Simulation summary

At the DFT (r2SCAN) level, rhombohedral Ba5Sr2In5 (R-3m) shows a reflectance (450 nm) of 42 %, a reflectance (550 nm) of 53 %, a reflectance (633 nm) of 58 % and a reflectance (650 nm) of 58 %.

At the hybrid DFT (HSE06) level, Mg on C's site next to N on C's site in C (Fd-3m) shows a binding energy (positive if they attract) (Fermi level at the valence band's top) of 1.90 eV, a binding energy (positive if they attract) (Fermi level at mid-gap) of 4.52 eV, a binding energy (positive if they attract) (Fermi level at the conduction band's bottom) of 2.21 eV and a binding energy (positive if they attract) (between neutral defects) of 5.33 eV.

According to hybrid DFT (HSE06), Pa(SO4)2Cl (P-3m1) has a theoretical least direct gap of 3.36 eV, a theoretical band gap with spin-orbit coupling of 3.02 eV and a theoretical least direct gap with spin-orbit coupling of 3.15 eV.

According to DFT (PBEsol), triclinic Zn5CdS2Se4 (P1) (remark: without LO-TO splitting) has a highest zone-center phonon of 313 cm⁻¹.

According to r2SCAN+rVV10, trigonal SbS (P-3m1) (remark: has imaginary modes; may be too low, without LO-TO splitting) has a highest phonon frequency of 277 cm-1.

According to DFT (r2SCAN), tetragonal Zr2PdZn (P4/mmm) has a resistivity times mean free path along worst axis of 12.8 ×10⁻¹⁶ Ω m².

According to DFT (PBEsol), CaMg5N4 (C2) has a transverse speed of sound in a polycrystal of 4.764 km/s and an elastic Debye temperature of 671.5 K.

At the r2SCAN+rVV10 level, chalcopyrite ZnSiSb2 (temperature: 300) shows a lattice thermal conductivity along c at 300 K by the Boltzmann equation in r2SCAN of 20.63 W/(m K).